Computed values

| Crystal | Symmetry | Case | Theory | Remark | Maximum zone-center phonon frequency (no LO-TO splitting) [cm⁻¹] |
|---|---|---|---|---|---|
| CoFeB₂ | Amm2, orthorhombic | - | hybrid DFT (HSE06) | doubtful; without LO-TO splitting | 789 |
| Al₂TeSe₄ | I4/m, tetragonal | - | DFT (PBEsol) | without LO-TO splitting | 403 |
| ordered K₀.₅Li₀.₅CuBr₂ | I222, orthorhombic | -1% axial strain in the [010] direction | PBEsol+D3 | without LO-TO splitting | 358 |
| AlGa₄NP₄ | R3m, rhombohedral | - | PET-OMAD-S (machine-learned potential) | without LO-TO splitting | 577 |